First-principles data

When IrCo₂ in Cmcm, orthorhombic is calculated with r2SCAN meta-GGA, the absorption cross section per unit volume of a small sphere in water from 400 to 700 nm is 9.1 μm²/μm³ and the absorption cross section per unit volume of a small sphere in water from 700 to 1350 nm is 3.0 μm²/μm³. We ran HSE06 hybrid DFT on MgBe2Te3 in Cc and found that its computed band gap is 2.76 eV. When Co₄TaSc in F4̄3m, cubic is calculated with r2SCAN meta-GGA, the T_Curie is 515 K, the TMF is 858 K, the Weiss temperature is 858 K and the magnon bandwidth W is 596 meV. We ran r2SCAN meta-GGA on ordered In₀.₅Ga₀.₅F₃ in P3̄1c, trigonal and found that its wavenumber of the highest-lying longitudinal polar phonon is 628 1/cm. When Rb3CaCe3S8 in R-3m is calculated with r²SCAN+rVV10, the first-neighbor distance r(Ce–S) is 2.75 Å, the first-neighbor distance r(Ca–S) is 2.84 Å and the first-neighbor distance r(Rb–S) is 3.32 Å. We ran r2SCAN meta-GGA on ScBiO₃ in R3m, rhombohedral and found that its formation energy relative to the convex hull is 47 meV atom⁻¹, its cohesive energy is 5.49 eV per atom, its mass per unit volume is 6.83 g/cm3 and its SOC-corrected formation energy is -2.443 eV per atom. We ran r²SCAN with HSE06 band edges on Sc_La in orthorhombic ScLaO₃ (at the defect's most favorable μ limit) and found that its E_f(q = -1, EF = E_VBM) is 6.61 eV. We ran rVV10 on HgPb₂O₂I₂ in C2/m, monoclinic (remark: without LO-TO splitting) and found that its highest-frequency Γ mode without LO–TO splitting is 467 1/cm. When neutral V_N in Ti₃N₂ in Immm, orthorhombic is calculated with r2SCAN meta-GGA, the net moment change per monovacancy (ΔM_vac) is 0.00 μB. When AlHfRu₂ in P4/mmm, tetragonal is calculated with r2SCAN meta-GGA, the modulus of rigidity (G) is 97.9 GPa, the elastic modulus (E) is 255 GPa, the Poisson ratio is 0.30, the mass per unit volume is 11.2 g/cm3, the bulk modulus of elasticity is 212 GPa and the universal elastic anisotropy index is 0.41. When Cd₂As₂O₇ in C2/c, monoclinic is calculated with HSE06 hybrid DFT, the net magnetic moment μ is 0.00 Bohr magnetons per atom. We ran r²SCAN with HSE06 band edges on O_N in wurtzite-derived Mg₂SbN₃ (Wyckoff position 8b (0.16, 0.17, 0.39), chemical potentials fixed by the host's decomposition products) (remark: further charges may be stable) and found that its E_f(q = -1, EF = E_VBM) is 4.68 eV.